[HSE06 + SOC] LiLaGe2 (Pnma): σ_a/τ (undoped, 300 K) = 71 ×10¹⁸ per Ω m s, σ_a/τ (undoped, 600 K) = 69 ×10¹⁸ per Ω m s, σ_a/τ (undoped, 900 K) = 67 ×10¹⁸ per Ω m s, intrinsic σ/τ along b at room temperature = 150 ×10¹⁸ per Ω m s, intrinsic σ/τ along b at 600 K = 150 ×10¹⁸ per Ω m s, intrinsic σ/τ along b at 900 K = 160 ×10¹⁸ per Ω m s
[HSE06 + SOC] YBiS3 (P21/m): σ/τ (undoped, 900 K) = 9.1e-05 ×10¹⁸ per Ω m s